Computed values

| formula | space group | system | theory | remark | result |
|---|---|---|---|---|---|
| tetragonal Ti3Mn4Al | P4/mmm | - | r2SCAN meta-GGA | - | electronic DOS at the Fermi energy 0.85 per eV per atom |
| orthorhombic KNaMgH4 | Cmcm | - | r2SCAN shifted to the HSE06 gap | - | long-wavelength limit of the optical refractive index n∞ 1.72; optical dielectric constant 2.95; optical constant n at 589 nm 1.76; long-wavelength birefringence 0.002; birefringence at 589 nm 0.004; Abbe's number 21 |
| monoclinic HgCd2Te3 | Cc | - | r2SCAN+rVV10 | - | shear modulus 13.5 GPa; Young's modulus of elasticity 36.6 GPa; lateral contraction ratio ν 0.36; crystallographic density Dx 6.46 g/cc; bulk modulus 42.8 GPa; universal anisotropy index A^U 1.1 |
| trigonal Cs3TlCo2F8 | P-3m1 | - | r2SCAN+U | - | me* (∥ ab) 7.3 m0; electron effective mass me* along the c direction 11 m0 |
| rhombohedral SrCaZrPbO6 | R3 | -1.6% [1-100] uniaxial strain | r2SCAN meta-GGA | - | average transverse strain 0.549 % |
| monoclinic lanthanum zirconate (La2Zr2O7) | C2/m | O-site F, Wyckoff 2c, x = 0, y = 0, z = 0.5 | r2SCAN with HSE06 band edges | further charges may be stable | ZPL energy for hole capture by the 0 charge state 4.90 eV; reorganisation energy λ for hole capture by a centre of charge 0 1.21 eV; mean phonon energy ħω for hole capture at q = 0 65 meV; Huang–Rhys factor S (lower bound, hole capture, q = 0) 18.7; classical barrier height Eb for nonradiative h⁺ capture at q = 0 2.81 eV; emission peak energy for radiative hole capture in charge state 0 3.69 eV |
| Zr3CdO | Cmcm | spin-orbit: if heavy | linear response in r2SCAN | - | λe-ph 0.42 |
| tetragonal Lu2WMo | P4mm | with the lattice vectors of Sc2WMo | r2SCAN-L | - | DOS within ~0.2 eV of EF 0.712 states/eV per atom; average vF 3.797 10⁵ m/s |
| tetragonal SrMg11 | I4_1/amd | - | r2SCAN meta-GGA | - | electronic DOS at the Fermi energy 0.32 per eV per atom |
| tetragonal PbHf2SiO8 | I-42m | - | r2SCAN meta-GGA | - | crystallographic density Dx 9.06 g/cc; ΔE vs. competing phases 103 meV per atom; atomisation energy per atom 6.39 eV/atom |
| cubic calcium polonide (CaPo) | Fm-3m | - | HSE06 + spin-orbit coupling | - | intrinsic thermopower at 900 K -61 μV K⁻¹ |
| tetragonal HfZrTi2Ge2 | P4mm | superlattice, 1/1 stacking | DFT (PBEsol) | - | formation energy -0.78 eV/atom |
| tetragonal B2AsP | P-4m2 | As-site O | r2SCAN with HSE06 band edges | - | full width at half maximum of the emission band at 300 K for hole capture at charge -1 0.31 eV |
| tetragonal Rb2RhCl2F4 | I4/mmm | - | r2SCAN meta-GGA | - | θCW -0.24 K |
| tetragonal DyCuOSe | P4/nmm | - | r2SCAN meta-GGA | - | number of electrons in occupied 4p states per Se atom 4.9; barycentre of the filled part of the Se 4p band referenced to the valence band edge Ev -3.69 eV |
| monoclinic Sc6GeP2Se3 | C2/m | - | r2SCAN meta-GGA | - | second-order elastic constant C11 193 GPa; second-order elastic constant C12 35.6 GPa; second-order elastic constant C13 39.4 GPa; second-order elastic constant C22 169 GPa; second-order elastic constant C23 67.2 GPa; second-order elastic constant C33 162 GPa |